DFT results

Task: estimate the r2SCAN result for K2Tc(BO3)2 [#166].
Answer: density 3.66 g/cm³ and cohesive energy 5.62 eV/atom

Q: What does r2SCAN give for sodium orthotellurate [#14]?
A: The density is 3.57 g/cm³, the energy above competing phases is 97 meV/atom and the cohesive energy is 3.54 eV/atom.

Q: What does r²SCAN+U give for Hg2VO4 [#14]?
A: The density is 7.83 g/cm³ and the energy above competing phases is -18 meV/atom.

Task: estimate the r²SCAN+rVV10 result for GdAg14Cd6GaSn6Te14Se14 [#1].
Answer: density 5.98 g/cm³, energy above competing phases 75 meV/atom and cohesive energy 3.08 eV/atom

Q: What does r²SCAN+rVV10 give for amorphous Si–B–O–N (25.7 at.% Si, 13.8 at.% B, 37.5 at.% O and 23 at.% N) (remark: a learned potential made the glass)?
A: The density is 2.413 g/cm³, the Young's modulus is 110.749 GPa, the mean coordination of the cations is 3.639, the mean bond length is 1.599 Å and the formation energy is -2.042 eV/atom.

Q: What does r²SCAN+rVV10 give for AgGeSbO5 [#33]?
A: The density is 5.73 g/cm³, the energy above competing phases is 58 meV/atom and the cohesive energy is 4.44 eV/atom.

Q: What does a learned potential give for amorphous Si–Sr–O (26.5 at.% Si, 10.3 at.% Sr and 63.2 at.% O)?
A: The density is 2.903 g/cm³, the number density is 65.812 atoms/nm³ and the mean coordination of the cations is 4.747.

Q: What does r2SCAN give for BaAuSnGe2 [#107]?
A: The density is 8.019 g/cm³, the mean distance to the nearest neighbour is 2.851 Å, the lattice constant a is 4.832 Å, the lattice constant c is 10.61 Å, the mean distance from Sn to its 4 nearest neighbours is 2.816 Å and the mean distance from Ge to its 4 nearest neighbours is 2.732 Å.

Task: estimate the r2SCAN result for Zr3Mn2Ga6 [#59].
Answer: density 7.13 g/cm³, energy above competing phases -2 meV/atom, cohesive energy 4.23 eV/atom and states at Fermi level 0.57 per eV per atom

Q: What does HSE06 give for In2AlGaSe6 [P1]?
A: The density is 4.745 g/cm³, the mean distance to the nearest neighbour is 2.413 Å, the lattice constant a is 6.817 Å, the lattice constant b is 6.920 Å, the lattice constant c is 7.058 Å and the mean distance from Al to its 4 nearest neighbours is 2.408 Å.

Task: estimate the r2SCAN result for CoNiPd6 [#123].
Answer: density 11.1 g/cm³

Task: estimate the r2SCAN result for KRbLaYTe2S2 [#10].
Answer: density 4.094 g/cm³, mean distance to the nearest neighbour 3.042 Å, lattice constant a 7.628 Å, lattice constant b 4.411 Å, lattice constant c 8.628 Å and β of the conventional cell 110.2 °

Task: estimate the r²SCAN+U result for nickel antimonate [#136].
Answer: density 6.58 g/cm³ and energy above competing phases -163 meV/atom

Task: estimate the r²SCAN+rVV10 result for amorphous Al–Si–O (21.8 at.% Al, 15.2 at.% Si and 63 at.% O) (remark: a learned potential made the glass).
Answer: density 2.709 g/cm³, Young's modulus 103.368 GPa, mean coordination of the cations 4.265, mean bond length 1.732 Å and formation energy -3.069 eV/atom

Q: What does r²SCAN+rVV10 give for amorphous GeTeSeS (atomic ratio Ge:Te:Se:S = 27:26:26:21) (remark: a learned potential made the glass)?
A: The density is 4.27 g/cm³.

Task: estimate the r2SCAN result for lead(II) arsenate [#14].
Answer: density 7.46 g/cm³, energy above competing phases -65 meV/atom and cohesive energy 4.29 eV/atom
In experiments on it, the density is 7.8 g/cm³.